{"compound": "orthorhombic Ca2 P1 Sn1", "space_group": "No. 63", "method": "r2SCAN+rVV10", "Ca-3d N(EF) per eV per Ca atom": 0.078, "Sn-5s N(EF) per eV per Sn atom": 0.043, "Sn-5p N(EF) per eV per Sn atom": 0.48, "P-3p N(EF) per eV per P atom": 0.18}
{"compound": "orthorhombic Ba1 Ga4 O7", "space_group": "No. 31", "system": "N atom occupying an O lattice site, Wyckoff position 4b at (0.23, 0.85, 0.36)", "method": "r2SCAN with HSE06 band edges", "(0/1+) thermodynamic transition level above the valence band edge [eV]": 0.86, "(0/1+) thermodynamic transition level below the conduction band edge [eV]": 3.72, "(1−/0) thermodynamic transition level above the valence band edge [eV]": 2.04, "(1−/0) thermodynamic transition level below the conduction band edge [eV]": 2.54}
{"compound": "monoclinic Pt3 Rh2 Ru4", "space_group": "No. 12", "method": "DFT (r2SCAN)", "ε′(633 nm)": -33, "optical dielectric constant (imaginary part, 633 nm)": 40}
{"compound": "tetragonal Hg1 Po1 Sn1", "space_group": "No. 129", "method": "r2SCAN+rVV10", "Sn-site Vzz [×10²¹ V/m²]": -7.96, "EFG asymmetry parameter η at the Sn site": 0.00, "Po-site Vzz [×10²¹ V/m²]": -3.33, "EFG asymmetry parameter η at the Po site": 0.00}